HSEsol run on Be₂CdZn₂Te₅ in I4̄m2 finished: lowest q = 0 optical phonon frequency ν_opt (minus sign if imaginary) = 35.89 cm⁻¹
r2SCAN+rVV10 run on Hf₂ZrSe₄Te₂ in P3m1 finished: lowest q = 0 optical phonon frequency ν_opt (minus sign if imaginary) = 17.53 cm⁻¹
PBEsol run on Ta₄WN₅ in P6̄m2 finished: lowest q = 0 optical phonon frequency ν_opt (minus sign if imaginary) = 82.34 cm⁻¹
PBEsol run on B20 RuGe, [110] axis strained by +1%, remaining dimensions unchanged finished: lowest q = 0 optical phonon frequency ν_opt (minus sign if imaginary) = 116.1 cm⁻¹
PBEsol run on BaNi₃ in R3̄m, +2% [0001] uniaxial strain finished: lowest q = 0 optical phonon frequency ν_opt (minus sign if imaginary) = 46.75 cm⁻¹
PBEsol run on Y₂PdCdAl₄ in Amm2 finished: lowest q = 0 optical phonon frequency ν_opt (minus sign if imaginary) = 92.47 cm⁻¹, e-ph coupling constant = 0.291, electron mean free path (EMFP) at room temperature = 7.163 nm
SevenNet-0 (machine-learned potential) run on ScHfNbO₆ in P3̄1c finished: lowest q = 0 optical phonon frequency ν_opt (minus sign if imaginary) = 39.47 cm⁻¹
SevenNet-l3i5 (machine-learned potential) run on CsRbSrTe₂O₈ in R3m finished: lowest q = 0 optical phonon frequency ν_opt (minus sign if imaginary) = -56.29 cm⁻¹
PBEsol run on Ni₂In₂Sb in P3̄m1, using the Au₂In₂Sb cell parameters finished: lowest q = 0 optical phonon frequency ν_opt (minus sign if imaginary) = 22.81 cm⁻¹
PBEsol run on CsMg₂Cd₂As₃ in Pmmm finished: lowest q = 0 optical phonon frequency ν_opt (minus sign if imaginary) = 39.51 cm⁻¹
PBEsol run on Ge5SSe2Te2 in R3m, -1% biaxial strain in the (0001) plane finished: lowest q = 0 optical phonon frequency ν_opt (minus sign if imaginary) = 44.63 cm⁻¹
PBEsol run on In₆WO₁₂ in R3̄, (0001) in-plane biaxial strain of -1.5% finished: lowest q = 0 optical phonon frequency ν_opt (minus sign if imaginary) = 91.72 cm⁻¹, orientationally averaged electronic relative permittivity εr,∞ = 5.419, polarization-averaged long-wavelength refractive index = 2.328, extraordinary minus ordinary refractive index = -0.075
HSE06 run on CaFe2S4 in I4/m finished: lowest q = 0 optical phonon frequency ν_opt (minus sign if imaginary) = -71.67 cm⁻¹
PET-OMAD-S (machine-learned potential) run on ordered InP₀.₂₅Sb₀.₇₅ in R3m, (0001) in-plane biaxial strain of -4.5% finished: lowest q = 0 optical phonon frequency ν_opt (minus sign if imaginary) = 25.27 cm⁻¹
PBEsol run on HfAu₂Al in P6₃/mmc finished: lowest q = 0 optical phonon frequency ν_opt (minus sign if imaginary) = 60.61 cm⁻¹
PBEsol run on Cd₃ZnSe₃Te in Cm, at 4.5 gigapascals finished: lowest q = 0 optical phonon frequency ν_opt (minus sign if imaginary) = 13.09 cm⁻¹
PBEsol run on Ti₂TaMo₃ in Cmm2 finished: lowest q = 0 optical phonon frequency ν_opt (minus sign if imaginary) = 52.33 cm⁻¹, e-ph coupling constant = 0.850, electron mean free path (EMFP) at room temperature = 3.371 nm
PBEsol run on Li₂CoSnS₄ in I4̄2m finished: lowest q = 0 optical phonon frequency ν_opt (minus sign if imaginary) = 100.3 cm⁻¹
PBEsol run on Cs₃Au₂I in Immm, using the Cs₃Au₂Br cell parameters finished: lowest q = 0 optical phonon frequency ν_opt (minus sign if imaginary) = 22.37 cm⁻¹
PBEsol run on BeZnCd₄Te₆ in Cm finished: lowest q = 0 optical phonon frequency ν_opt (minus sign if imaginary) = 32.37 cm⁻¹
rev-vdW-DF2 run on PdSe₂Br₆ in P1̄, at 4 gigapascals finished: lowest q = 0 optical phonon frequency ν_opt (minus sign if imaginary) = 45.78 cm⁻¹
PET-OMat-S (machine-learned potential) run on Fe₃Co₄Sn in P4/mmm finished: lowest q = 0 optical phonon frequency ν_opt (minus sign if imaginary) = 111.7 cm⁻¹
PBEsol run on hcp Cd, at 3 gigapascals finished: lowest q = 0 optical phonon frequency ν_opt (minus sign if imaginary) = 48.11 cm⁻¹
PBEsol run on RhAsS in P2₁3 finished: lowest q = 0 optical phonon frequency ν_opt (minus sign if imaginary) = 142.1 cm⁻¹, orientationally averaged electronic relative permittivity εr,∞ = 18.83, polarization-averaged long-wavelength refractive index = 4.339, extraordinary minus ordinary refractive index = 0.000
HISS run on Cu₂Ga₂Se₃S in C2 finished: lowest q = 0 optical phonon frequency ν_opt (minus sign if imaginary) = 70.22 cm⁻¹
PBEsol run on Mg2C3 in C2/m, +1.2% uniaxial strain along [001] finished: lowest q = 0 optical phonon frequency ν_opt (minus sign if imaginary) = 229.5 cm⁻¹
r²SCAN run on IrPS in P2₁3, +3.6% [001] uniaxial strain finished: lowest q = 0 optical phonon frequency ν_opt (minus sign if imaginary) = 132.1 cm⁻¹
PET-OMAD-S+D3(BJ) (machine-learned potential) run on TiPt₂S₃Se₃ in Cm finished: lowest q = 0 optical phonon frequency ν_opt (minus sign if imaginary) = 74.23 cm⁻¹
HSE06 run on La2PtNiB2N2 in P-4m2 finished: lowest q = 0 optical phonon frequency ν_opt (minus sign if imaginary) = 104.0 cm⁻¹
PBEsol run on YTaN₂O in Pmc2₁ finished: lowest q = 0 optical phonon frequency ν_opt (minus sign if imaginary) = 88.87 cm⁻¹, orientationally averaged electronic relative permittivity εr,∞ = 8.882, polarization-averaged long-wavelength refractive index = 2.980
r²SCAN run on Rh₂ZnIn in P4/mmm, +2% (110) biaxial strain, out-of-plane dimension fixed finished: lowest q = 0 optical phonon frequency ν_opt (minus sign if imaginary) = 113.0 cm⁻¹
r2SCAN+D3(BJ) run on SrLa₂O₂F₄ in I4/mmm finished: lowest q = 0 optical phonon frequency ν_opt (minus sign if imaginary) = 43.85 cm⁻¹, orientationally averaged electronic relative permittivity εr,∞ = 3.240, polarization-averaged long-wavelength refractive index = 1.800, extraordinary minus ordinary refractive index = -0.041